the sodium calcium thorium fluoride Na2CaThF8 (I-4m2) was studied in r²SCAN, where its energy above hull equals 6 meV/atom, its cohesive energy equals 5.37 eV/atom, its density equals 4.68 g/cm³ and its formation energy with spin-orbit coupling equals -3.933 eV/atom.
Fe2PtI8 (C2/m) was studied in r2SCAN+U+rVV10, where its energy above hull equals 131 meV/atom, its density equals 5.16 g/cm³ and its formation energy with spin-orbit coupling equals -0.160 eV/atom.
GeNTe (C2/m) was studied in r2SCAN+rVV10, where its energy above hull equals 170 meV/atom, its cohesive energy equals 3.76 eV/atom, its density equals 4.38 g/cm³ and its formation energy with spin-orbit coupling equals 0.032 eV/atom.
K3Fe5(PO4)6 (C2/c) was studied in r2SCAN+U, where its energy above hull equals 0.0 meV/atom and its density equals 2.96 g/cm³.
Within r2SCAN+U, BaMn2Si2O7 (C2/c) is found to have an energy above hull of 0.0 meV/atom and a density of 4.15 g/cm³.
the thallium silver palladium fluoride TlAgPdF6 (P4_2nm) was studied in r²SCAN, where its energy above hull equals 63 meV/atom, its cohesive energy equals 3.16 eV/atom, its density equals 5.74 g/cm³ and its formation energy with spin-orbit coupling equals -1.553 eV/atom.
Within r2SCAN+rVV10, the radium gallium iodide RaGa2I6 (R3) is found to have an energy above hull of 13 meV/atom, a cohesive energy of 2.84 eV/atom, a density of 4.68 g/cm³ and a formation energy with spin-orbit coupling of -0.993 eV/atom.
the rubidium thallium holmium bromide RbTl2HoBr6 (R3) was studied in r2SCAN+rVV10 (remark: 4f levels left out), where its energy above hull equals 40 meV/atom, its density equals 5.04 g/cm³ and its formation energy with spin-orbit coupling equals -1.586 eV/atom.
SrAcON (P4/mmm) was studied in r²SCAN, where its energy above hull equals 32 meV/atom, its cohesive energy equals 5.34 eV/atom, its density equals 7.38 g/cm³ and its formation energy with spin-orbit coupling equals -2.101 eV/atom.
Within r2SCAN+rVV10, the potassium uranium neptunium sulfide K2UNpS6 (P2_1/c) is found to have an energy above hull of 64 meV/atom, a cohesive energy of 4.68 eV/atom, a density of 4.65 g/cm³ and a formation energy with spin-orbit coupling of -1.577 eV/atom.
Within r2SCAN+rVV10, Ba2PdBr6 (P21/c) is found to have an energy above hull of 21 meV/atom, a cohesive energy of 3.79 eV/atom and a density of 4.95 g/cm³.
Within r2SCAN+rVV10, the lithium indium uranium selenide LiInUSe3 (P2_1/m) is found to have an energy above hull of 111 meV/atom, a cohesive energy of 4.21 eV/atom, a density of 6.01 g/cm³ and a formation energy with spin-orbit coupling of -1.148 eV/atom.
the potassium gallium hydride K3GaH6 (Cmc2_1) was studied in r²SCAN, where its energy above hull equals 27 meV/atom, its cohesive energy equals 2.18 eV/atom and its density equals 1.84 g/cm³.
the titanium tin oxide Ti9SnO20 (C2/m) was studied in r²SCAN, where its energy above hull equals 23 meV/atom, its cohesive energy equals 6.57 eV/atom, its density equals 4.54 g/cm³ and its formation energy with spin-orbit coupling equals -3.157 eV/atom.
Cu2SiO3 (Cmc21) was studied in r²SCAN, where its energy above hull equals 149 meV/atom, its cohesive energy equals 5.11 eV/atom and its density equals 4.72 g/cm³.
Within r2SCAN+rVV10, Bi2SbS4I (C2/m) is found to have an energy above hull of 47 meV/atom, a cohesive energy of 3.09 eV/atom, a density of 6.24 g/cm³ and a formation energy with spin-orbit coupling of -0.303 eV/atom.